MgNbPd6 in P4/mmm was studied in DFT-r2SCAN, where its formation enthalpy equals -0.53 eV per atom.